r2SCAN+U gives BaVOF4 in #43 a μ_0M_s of 0.12 T.
r2SCAN meta-GGA gives intermetallic YMg4Ag in #189 a bare intraband plasma frequency ħω_p of 3.67 eV, a minimum principal-axis bare plasma energy ħω_p,min of 2.97 eV, a lowest plasmon excitation energy of 10.55 eV, a −Re(ε)/Im(ε) at a wavelength of 633 nm of 0.62, a solar absorptance α_s (opaque) of 31 % and a light transmittance τ_v of a 10 nm layer of 27 %.
r2SCAN+SOC gives β-potassium bismuth sulfide (remark: The undoped crystal's own electrons and holes change the coefficient by 10 μV/K or more up to 10¹⁸ per cm³ at 900 K, and the second set's often at heavier doping and lower temperature too. Those values hang on the gap, and on giving electrons and holes the same relaxation time. r2SCAN usually makes a gap too narrow. HSE06 gives these bands a gap of 1.54 eV) a Seebeck coefficient at zero doping and T = 900 K of -415 uV/K.
r2SCAN meta-GGA predicts that the praseodymium rhodium silicide PrRhSi2 in #63 has a ⟨ε_2^inter⟩ (800–2500 nm) of 23.